DFT results

At the r2SCAN level, ErPtAs [P6_3/mmc] shows a DOS(E_F) (with SOC) of 0.22 per eV per atom.
According to r2SCAN, Cr2Pd9Sn [P4/mmm] has a DOS(E_F) (with SOC) of 0.89 per eV per atom.
At the r²SCAN+rVV10 level, SrAlBi [Pnma] shows a DOS(E_F) (with SOC) of 0.16 per eV per atom.
At the r2SCAN level, Hf4Pd2In5 [P2/m] shows a DOS(E_F) (with SOC) of 0.50 per eV per atom.
At the r2SCAN level, MgCrTeO6 [P-31c] shows a DOS(E_F) (with SOC) of 0.26 per eV per atom.
At the r2SCAN level, Hf3Cu4Si4 [Immm] shows a DOS(E_F) (with SOC) of 0.27 per eV per atom and an E_coh (SOC) of 5.27 eV per atom.
According to r2SCAN, TaCo3B2 [Imma] has a DOS(E_F) (with SOC) of 0.48 per eV per atom and an E_coh (SOC) of 6.01 eV per atom.
At the r²SCAN+rVV10 level, La2PdSb2 [P63mc] shows a DOS(E_F) (with SOC) of 0.12 per eV per atom.
At the r2SCAN level, Sr2CaPd2Pt7 [R-3m] shows a DOS(E_F) (with SOC) of 0.55 per eV per atom.
According to r²SCAN+rVV10, Bi2CuMnSe5 [Cmc21] has a DOS(E_F) (with SOC) of 0.35 per eV per atom.
At the r2SCAN level, SrIrGe2Si [I4mm] shows a DOS(E_F) (with SOC) of 0.33 per eV per atom.
At the r2SCAN level, Pd4AgAu [Cmmm] shows a DOS(E_F) (with SOC) of 0.93 per eV per atom.